Simulation summary

tetragonal TiCuAu (space group No. 107)
functional: MACE-MPA-0 (machine-learned potential)
lowest optical phonon frequency at Γ (imaginary shown as negative): 151.8 cm-1

VO2(B) (space group C2/m)
functional: r2SCAN+U
specific capacity Q at full Li insertion: 79 mAh/g

orthorhombic Sr₂Mg₄CuAu (space group No. 38), (1+1) SL
functional: PET-MAD-S 1.6 (machine-learned potential)
atomic volume: 26 Å^3/atom

rhombohedral CuNi₃Pd₂Te₈ (space group No. 160)
functional: DFT-r2SCAN
N_3d(E_F) of Cu in states/(eV·Cu atom): 0.17
N_3d(E_F) of Ni in states/(eV·Ni atom): 0.69
N_4d(E_F) of Pd in states/(eV·Pd atom): 0.31
N_5s(E_F) of Te in states/(eV·Te atom): 0.040
N_5p(E_F) of Te in states/(eV·Te atom): 0.54

tetragonal La₂Ni₂Ag (space group No. 127)
functional: DFT-r2SCAN
remark: metallic, and in good metals electrons carry most of the heat
B/G: 4.41
compressional wave velocity: 3.30 km/s
shear sound velocity: 1.38 km/s
mean sound velocity v_m: 1.56 km/s
characteristic Debye temperature Θ: 166 K
theoretical minimum κ_L: 0.43 W/(m·K)

MoP (space group P-6m2), dilute Ba solute
functional: DFT-r2SCAN
remark: it replaces Mo; with a chemical potential of -1.16 eV for the replaced atom
dissolution energy from the elemental solute: 5.01 eV

orthorhombic MgBeO₂ (100) (space group No. 33), terminated by MgO over Be
functional: DFT-r2SCAN
occupied surface-state energy referenced to the valence band top: 0.23 eV
unoccupied surface-state position below the conduction band edge: 0.88 eV
mean of the two principal surface stresses (tension positive): -0.1 N/m

rhombohedral Hf₃ZrS₈ (space group No. 166), hole carriers
functional: r2SCAN + spin-orbit coupling
remark: The undoped crystal's own electrons and holes change the coefficient by 10 μV/K or more up to 10¹⁸ per cm³ at 900 K, and the second set's often at heavier doping and lower temperature too. Those values hang on the gap, and on giving electrons and holes the same relaxation time. r2SCAN usually makes a gap too narrow. HSE06 gives these bands a gap of 1.69 eV
maximum power factor per unit relaxation time (PF/τ) at 300 K: 15 ×10¹⁰ W/(m K² s)
maximum power factor per unit relaxation time (PF/τ) at 600 K: 36 ×10¹⁰ W/(m K² s)
maximum power factor per unit relaxation time (PF/τ) at 900 K: 62 ×10¹⁰ W/(m K² s)

monoclinic Nb₃I₇Br (space group No. 8)
functional: r2SCAN+rVV10
in-plane electron effective mass: 3.0 m_e
electron effective mass for density of states calculations: 6.2 m_e
effective DOS N_c (T = 300 K): 3.9e+20 cm⁻³
spacing of the two lowest conduction bands in the spin channel of the CBM: 0.14 eV
hole mass: 2.3 m_e
hole eff. mass (in-plane): 1.5 m_e

rhombohedral ZnGa₂Al₄ (space group No. 166)
functional: DFT-r2SCAN
bulk modulus K: 81 GPa

trigonal InSn₅Sb₆ (space group No. 156)
functional: r2SCAN+rVV10
spectral width of the hyperbolic region: 0.00 eV
C*_ab: 1
CIE 1976 lightness (L*): 93
a*: -1
CIE b*: 0.0
lowest principal plasma energy: 3.21 eV

SrPtP (space group P63/mmc)
functional: PET-OMAD-S (machine-learned potential)
lowest optical phonon frequency at Γ (imaginary shown as negative): 57.65 cm-1